Simulation summary

At the r2SCAN+U level, Mg2FeTeO6 (space group P1) (temp. 600 K) shows a frequency below which heat is carried in 100 nm grains (50%) of 91 cm-1 and a frequency below which heat is carried in 100 nm grains (90%) of 207 cm-1.
At the r2SCAN level, BaPt2P3 (space group P21/c) (temp. 300 K) shows a frequency below which heat is carried in 100 nm grains (50%) of 81 cm-1 and a frequency below which heat is carried in 100 nm grains (90%) of 158 cm-1.
At the r2SCAN level, KLaP4O12 (space group P21) (at 300 K) shows a frequency below which heat is carried in 100 nm grains (50%) of 45 cm-1 and a frequency below which heat is carried in 100 nm grains (90%) of 484 cm-1.
At the r2SCAN level, BaAl4S7 (space group Pmn21) (temp. 300 K) shows a frequency below which heat is carried in 100 nm grains (50%) of 136 cm-1 and a frequency below which heat is carried in 100 nm grains (90%) of 413 cm-1.